DFT results

r2SCAN run on rhombohedral Au4Cd10As(01-15) in R-3m finished: specific surface energy = 0.57 J m⁻²